DFT results

Q: What does r²SCAN+rVV10 with HSE06 band edges give for cubic CdSe(110) with an Y3TaO7(100) overlayer?
A: The valence offset (film less substrate) is -1.52 eV and the conduction offset (film less substrate) is 2.15 eV.

Q: What does r²SCAN+rVV10 with HSE06 band edges give for cubic PbTiO3(100) with a KZnF3(100) overlayer?
A: The valence offset (film less substrate) is -2.66 eV and the conduction offset (film less substrate) is 1.01 eV.

Task: estimate the r²SCAN+rVV10 with HSE06 band edges result for SiC(100) (F-43m) with a LaAsTe(101) overlayer.
Answer: valence offset (film less substrate) 1.56 eV and conduction offset (film less substrate) -0.213 eV

Task: estimate the r²SCAN+rVV10 with HSE06 band edges result for BaS(100) with a RbCl(100) overlayer.
Answer: valence offset (film less substrate) -2.56 eV and conduction offset (film less substrate) 0.667 eV

Q: What does r²SCAN+rVV10 with HSE06 band edges give for RbTbS2(10-11) with a HoAuSn(110) overlayer (remark: 4f levels left out)?
A: The valence offset (film less substrate) is 2.73 eV and the conduction offset (film less substrate) is -0.354 eV.

Q: What does r²SCAN+rVV10 with HSE06 band edges give for BaZnF4(010) with a KSmS2(10-14) overlayer (remark: 4f levels left out)?
A: The valence offset (film less substrate) is 4.18 eV and the conduction offset (film less substrate) is 0.10 eV.

Q: What does r²SCAN+rVV10 with HSE06 band edges give for RbTbSe2(10-11) with a SnS(100) overlayer (remark: 4f levels left out)?
A: The valence offset (film less substrate) is 0.963 eV and the conduction offset (film less substrate) is -0.347 eV.

Q: What does r²SCAN+rVV10 with HSE06 band edges give for P42/mnm GeO2(101) on P312 SrGeTeO6(11-20), fit 2?
A: The valence offset (film less substrate) is 1.13 eV and the conduction offset (film less substrate) is -0.371 eV.

Task: estimate the r²SCAN+rVV10 with HSE06 band edges result for R-3c IrF3(10-11) on Pm-3m Ca3BiN(100).
Answer: valence offset (film less substrate) -2.40 eV and conduction offset (film less substrate) 0.126 eV

Task: estimate the r²SCAN+rVV10 with HSE06 band edges result for MgV2O6(001) with a RhF3(10-14) overlayer, fit 2.
Answer: valence offset (film less substrate) 0.986 eV and conduction offset (film less substrate) 0.208 eV

Q: What does r²SCAN+rVV10 with HSE06 band edges give for P-4m2 InGaAs2(100) [zincblende (110)] on F-43m InAs(110) (remark: not checked against measurements)?
A: The valence offset (film less substrate) is 0.06 eV and the conduction offset (film less substrate) is 0.33 eV.

Q: What does r²SCAN+rVV10 with HSE06 band edges give for YSF(0001) with a Zn3P2(101) overlayer?
A: The valence offset (film less substrate) is 2.13 eV and the conduction offset (film less substrate) is -0.24 eV.